Computed values

Calculations on Y$_4$Ga$_2$O in I4/mmm, tetragonal with MACE-MPA-0 (machine-learned potential) yield a lowest optical phonon at the zone centre (negative if imaginary) of 70.69 cm⁻¹.
With r2SCAN meta-GGA, we obtain for Mg5In4Al in P4/mmm an interband ε2 (0.5 eV) of 161, an interband ε2 (0.75 eV) of 48, an interband ε2 (1 eV) of 18, an interband ε2 (1.25 eV) of 8.6, an interband ε2 (1.5 eV) of 5.0 and an interband ε2 (2 eV) of 29.
With r2SCAN meta-GGA, we obtain for Cr$_2$TeO$_6$ in P4$_2$/mnm, tetragonal (remark: without scattering by spins) a lattice thermal conductivity along a at 300 K by the Boltzmann equation in r2SCAN of 36.83 W/(m K), a lattice thermal conductivity along b at 300 K by the Boltzmann equation in r2SCAN of 36.83 W/(m K), a lattice thermal conductivity along c at 300 K by the Boltzmann equation in r2SCAN of 48.86 W/(m K), a mean lattice thermal conductivity with one isotope of each element at 300 K by the Boltzmann equation in r2SCAN of 42.41 W/(m K) and a lattice thermal conductivity in its best direction at 300 K by the Boltzmann equation in r2SCAN of 48.86 W/(m K).
Calculations on Ta2NbAu6Ga3 in Cmmm with MACE-MPA-0 (machine-learned potential) yield a highest zone-centre vibration of the computed cell of 162.4 cm⁻¹.
With HSE06 hybrid DFT, we obtain for Gd$_2$PuO$_6$ in P-3m1, trigonal a calculated band gap of 1.57 eV.
With HSE06 + spin-orbit coupling, we obtain for CB electrons in Ca$_3$Al$_3$NbSi$_2$O$_{14}$ in P321, trigonal a Seebeck coefficient at 300 K (doping 1e+18 per cm³) of -720 μV/K, a Seebeck coefficient at 300 K (doping 1e+19 per cm³) of -522 μV/K, a Seebeck coefficient at 300 K (doping 1e+20 per cm³) of -324 μV/K and a Seebeck coefficient at 300 K (doping 1e+21 per cm³) of -131 μV/K.
With r2SCAN meta-GGA, we obtain for Mg$_3$Pt$_3$Ga$_2$ in P6$_3$/mcm, hexagonal a mean Bader basin volume (Mg) of 6.5 Å³, a mean Bader basin volume (Pt) of 29.5 Å³ and a mean Bader basin volume (Ga) of 12.4 Å³.
With r2SCAN meta-GGA, we obtain for a random solid solution of (Gd$_x$Y$_{1-x}$)$_2$Ti$_2$O$_7$ (x = 0.375) in Fd-3m, cubic a formation energy of -3.62 eV/atom.